First-principles data

antiperovskite CTlY$_{3}$ in Pm$\bar{3}$m, #221 | DFT-r2SCAN | magnetic moment 0.00 μB/formula unit
K3MoBr6 in Fm-3m | HSE06@PBE (remark: another spin order may be lower) | magnetic moment 3.0 μB/formula unit
Cr$_{3}$NiP$_{4}$ in Cc, #9 | DFT-r2SCAN (remark: another spin order may be lower) | magnetic moment 4.04 μB/formula unit
Al$_{6}$Sr in P4$_{2}$/mnm, #136 | DFT-PBEsol | magnetic moment 0.00 μB/formula unit
BPt$_{2}$ in P6$_{3}$/mmc, #194 | r²SCAN+D3 | magnetic moment 0.00 μB/formula unit
Na6WN4 in P42/nmc | HSE06+D3 | magnetic moment 0.00 μB/formula unit
FeIrNbZn in F$\bar{4}$3m, #216 | DFT-r2SCAN | magnetic moment 0.00 μB/formula unit
Ge$_{2}$Ho$_{2}$O$_{7}$ pyrogermanate | DFT-r2SCAN (remark: 4f moments left out) | magnetic moment 0.00 μB/formula unit
YbSiTe3 in R-3 | r²SCAN+rVV10 | magnetic moment 0.00 μB/formula unit
N$_{2}$OSr$_{4}$ in P2/m, #10 | DFT-r2SCAN | magnetic moment 0.10 μB/formula unit
SiTiZr in Fmmm, #69 | DFT-r2SCAN | magnetic moment 0.00 μB/formula unit
AgGdSe$_{2}$ in I4$_{1}$md, #109 | DFT-HSE06 (remark: other calculations of this phase find no net moment) | magnetic moment 7.0 μB/formula unit
LiSn2Te3 in Immm | r²SCAN+rVV10 | magnetic moment 0.00 μB/formula unit
FeMoTa$_{6}$ in Pm$\bar{3}$, #200 | DFT-r2SCAN | magnetic moment 0.00 μB/formula unit
K2NiSn2O6 in C2221 | PBE+U (remark: another spin order may be lower) | magnetic moment 2.00 μB/formula unit
BaCuFeLuO$_{5}$ in P4mm, #99 | DFT-HSE06 (remark: not the ground state) | magnetic moment 5.04 μB/formula unit